Computed values

According to r²SCAN, In16Sn15TeO56 (space group R-3m) has a unit cell volume (hexagonal axes, Z = 3) of 3252 Å³ and a volume per atom of 12.32 Å³.
At the SCAN level, CsCl-type LiAu (space group Pm-3m) shows a unit cell volume (2 atoms) of 29.12 Å³.
At the PBEsol level, GaN shows a unit cell volume (4 atoms) of 45.44 Å³ and a volume per atom of 11.36 Å³.
At the r²SCAN level, ScIr₃B (space group Pm-3m) shows a unit cell volume (5 atoms) of 69.80 Å³.
According to r2SCAN+U+rVV10, Cu₂FeGa₃O₇ (space group R3m) has a unit cell volume (hexagonal axes) of 425.1 Å³ and a number of formula units Z of 3.
At the HSE06+D3 level, RhClBr₂ (space group C2/m) shows a unit cell volume of 407.9 Å³ and a number of formula units Z of 4.
At the r²SCAN level, Y₂Co₃Ga₄ (space group Fmmm) shows a unit cell volume (Z = 4) of 601.2 Å³.
According to HSE06, Si₂MoVN₄ (space group P3m1) has a unit cell volume of 86.23 Å³ and a number of atoms in the cell of 8.
At the r2SCAN+D3(BJ) level, TiCuB (space group Cmcm) shows a unit cell volume (12 atoms) of 127.1 Å³ and a volume per atom of 10.59 Å³.
At the PBEsol level, ordered Cd₀.₄Hg₀.₄Zn₀.₂S₀.₂Te₀.₈ (space group Cm) shows a unit cell volume (20 atoms) of 617.0 Å³.
According to PET-OMat-S (machine-learned potential), Ba6Pd5O15 (space group R32) has a unit cell volume (hexagonal axes, Z = 3) of 1244 Å³.
At the PBEsol level, Sb₄AlP₂As₃ (space group I-4m2) shows a unit cell volume of 547.9 Å³ and a number of formula units Z of 2.
According to r²SCAN, RuAl₂ (space group I4/mmm) has a unit cell volume (Z = 2) of 82.22 Å³.
According to r2SCAN+rVV10, Hf₂Zr₃Pt₃B (space group P6₃/mcm) has a unit cell volume of 319.1 Å³ and a number of atoms in the cell of 18.
At the LDA level, Ag₂TlInS₄ (space group I-4) shows a unit cell volume (Z = 2) of 375.8 Å³.
According to r2SCAN+rVV10, sulvanite Cu₃NbSe₄ has a unit cell volume of 176.7 Å³ and a number of atoms in the cell of 8.